With HSE, we obtain for the Ge 3d5/2 level in orthorhombic antiperovskite Ca₃GeO (No. 62) an EB referred to the valence-band maximum (VBM) of 27.68 eV.

With r²SCAN, we obtain for a CaGe contact on InGaP₂(001) an interfacial energy of -0.39 J/m2.

Calculations on La2FeCo (R3m) with r2SCAN+rVV10 yield a computed Eg (monolayer) of 0.00 eV.

With r²SCAN, we obtain for LaMnSbO (No. 129) a bandgap calculated with spin–orbit coupling (SOC) of 0.64 eV.

Calculations on Na₃PuO₄(OH)₂ (No. 43) with r2SCAN+U yield a NN O–H separation of 0.97 Å, a NN Pu–O separation of 1.89 Å and a NN Na–O separation of 2.26 Å.

Calculations on In₆SbO₁₂ (No. 148) with r²SCAN yield a volume of 12.3 A^3/atom.

Calculations on MgFeF4 (Cmmm) with HSE yield a high-frequency dielectric constant of 2.13, an index of refraction of 1.46, an optical anisotropy Δn of 0.029, a sub-bandgap reflectance of 0.035 and an electronic polarisability of 4.54 Å³ per formula unit.

With r2SCAN with spin–orbit coupling, we obtain for Rb₆BrCl₅ (No. 12) a VB spin splitting of 0.00 meV, an α (VB spin splitting) of 0.00 eV Å, a spin-splitting energy ΔE (CB) of 0.00 meV and a conduction-band spin-splitting constant α of 0.00 eV Å.